amorphous Si4O5N2, As on Si's site, mean over sites, Fermi level at the valence band's top, against black As and Si by r2SCAN (remark: the same calculation in HSE06 failed its lab check in oxides; a learned potential made the glass) → defect formation enthalpy in charge state +1 4.63 eV, defect formation enthalpy in charge state 0 6.22 eV, defect formation enthalpy in charge state -1 7.36 eV
non-crystalline Zr33.33O66.67 (at.%), substitutional Yb impurity at the Zr site (Yb_Zr), site-mean value, EF = 0 eV relative to the VBM, reservoirs fcc Yb and hexagonal ω-Zr by r2SCAN (remark: the same calculation in HSE06 failed its lab check; a learned potential made the glass) → defect formation enthalpy in charge state -1 3.39 eV, defect formation enthalpy in charge state -2 6.62 eV
non-crystalline Ti33.33O66.67 (at.%), substitutional Re impurity at the Ti site (Re_Ti), site-mean value, εF = 0 at VBM, reference phases: rhenium (hcp), titanium (ω) by r2SCAN (remark: the same calculation in HSE06 failed its lab check; a learned potential made the glass) → defect formation enthalpy in charge state +3 0.16 eV, defect formation enthalpy in charge state +2 1.74 eV, defect formation enthalpy in charge state +1 3.83 eV, defect formation enthalpy in charge state 0 6.26 eV, defect formation enthalpy in charge state -1 9.32 eV
non-crystalline Al40O60 (at.%), Ca in an interstitial position (Ca_i), at the VBM, averaged over sites, with fcc calcium as the elemental reference by r2SCAN (remark: the same calculation in HSE06 failed its lab check; a learned potential made the glass) → defect formation enthalpy in charge state +2 -6.47 eV, defect formation enthalpy in charge state +1 -2.58 eV, defect formation enthalpy in charge state 0 1.11 eV
rhombohedral AlLaO3, neutral O vacancy (V_O), neutral by HSE06 (remark: this method missed its lab check) → energy of formation taking half the total energy of an isolated O2 molecule as the reference 6.48 eV
amorphous SnO2, P on Sn's site, mean over sites, Fermi level at the valence band's top, against black P and grey Sn by r2SCAN (remark: the same calculation in HSE06 failed its lab check; a learned potential made the glass; only 1 of 6 sites gave a value) → defect formation enthalpy in charge state 0 -0.80 eV
non-crystalline Y40O60 (at.%), N in an interstitial position (N_i), arithmetic mean over sites, Fermi level at EV, with respect to molecular N2 by HSE06 (remark: this method failed its lab check; a learned potential made the glass) → defect formation enthalpy in charge state +1 1.26 eV, defect formation enthalpy in charge state 0 3.24 eV, defect formation enthalpy in charge state -1 5.64 eV, defect formation enthalpy in charge state -2 9.12 eV, defect formation enthalpy in charge state -3 11.80 eV
amorphous Hf2Si2O5N2, F on N's site, mean over sites, Fermi level at the valence band's top, against F2 molecules and N2 molecules by r2SCAN (remark: the same calculation in HSE06 failed its lab check in oxides; a learned potential made the glass) → defect formation enthalpy in charge state +2 -5.27 eV, defect formation enthalpy in charge state +1 -2.98 eV, defect formation enthalpy in charge state 0 -1.12 eV, defect formation enthalpy in charge state -1 2.19 eV
non-crystalline Zr18.18Al18.18O63.64 (at.%), substitutional P impurity at the Al site (P_Al), site-averaged, EF at the VBM, relative to black P and fcc Al by r2SCAN (remark: the same calculation in HSE06 failed its lab check; a learned potential made the glass) → defect formation enthalpy in charge state +2 -0.75 eV, defect formation enthalpy in charge state +1 2.62 eV, defect formation enthalpy in charge state 0 4.78 eV, defect formation enthalpy in charge state -1 8.39 eV
non-crystalline Si33.33O66.67 (at.%), substitutional Pd impurity at the Si site (Pd_Si), site-averaged, EF at VBM, μ from fcc Pd and elemental Si by r2SCAN (remark: the same calculation in HSE06 failed its lab check; a learned potential made the glass) → defect formation enthalpy in charge state +1 10.79 eV, defect formation enthalpy in charge state 0 11.10 eV, defect formation enthalpy in charge state -1 13.34 eV, defect formation enthalpy in charge state -2 17.73 eV
amorphous HfSiO4, B on Si's site, mean over sites, Fermi level at the valence band's top, against α-rhombohedral B and Si by r2SCAN (remark: the same calculation in HSE06 failed its lab check; a learned potential made the glass) → defect formation enthalpy in charge state 0 3.87 eV, defect formation enthalpy in charge state -1 4.46 eV
non-crystalline Sr20Ti20O60 (at.%), substitutional In impurity at the Sr site (In_Sr), site average, EF = 0 at the valence band edge, reference phases: In (tetragonal), Sr (fcc) by r2SCAN (remark: the same calculation in HSE06 failed its lab check; a learned potential made the glass) → defect formation enthalpy in charge state +1 1.89 eV, defect formation enthalpy in charge state 0 4.91 eV, defect formation enthalpy in charge state -1 7.23 eV